Simulation summary

cubic potassium sodium vanadium fluoride K2NaVF6 (space group Fm-3m, no. 225); r²SCAN+U; unit cell volume: 570.8 Å³; number of atoms in the cell: 40
tetragonal gold scandium telluride AuScTe2 (space group I-42d, no. 122); r2SCAN meta-GGA; unit cell volume: 529.4 Å³; number of atoms in the cell: 16; volume per atom: 33.09 Å³
SrCaI4 (space group P2/m); rVV10; unit cell volume: 254.5 Å³; number of formula units Z: 1; volume per atom: 42.42 Å³
orthorhombic zirconium titanium cobalt germanide ZrTi2Co6Ge3 (space group Immm, no. 71); r²SCAN+rVV10; unit cell volume (24 atoms): 303.1 Å³
MnAlB (space group C2/m); r2SCAN meta-GGA; unit cell volume (Z = 4): 123.4 Å³
Ni21B6Sb2 (space group Fm-3m); r2SCAN meta-GGA; unit cell volume: 1155 Å³; number of atoms in the cell: 116; volume per atom: 9.960 Å³
Li4P (space group R-3m); r2SCAN meta-GGA; unit cell volume (hexagonal axes): 210.3 Å³; number of formula units Z: 3
hexagonal Ti3W3Ge2Si (space group P-62m, no. 189); r2SCAN meta-GGA; unit cell volume: 138.6 Å³; number of atoms in the cell: 9; volume per atom: 15.40 Å³
orthorhombic Ba-Rh-Ga compound BaRh2Ga (space group Pmmn, no. 59); r²SCAN+rVV10; unit cell volume (Z = 2): 187.0 Å³
orthorhombic gallium aluminum arsenide Ga2AlAs3 (space group Imm2, no. 44); DFT-LDA; unit cell volume (12 atoms): 267.0 Å³
orthorhombic SrB12O19 (space group Pmn21, no. 31); r2SCAN meta-GGA; unit cell volume: 498.6 Å³; number of atoms in the cell: 64
tetragonal Mg-Pt-Al compound MgPt2Al (space group I4/mmm, no. 139); DFT (PBEsol); unit cell volume (8 atoms): 117.2 Å³; volume per atom: 14.65 Å³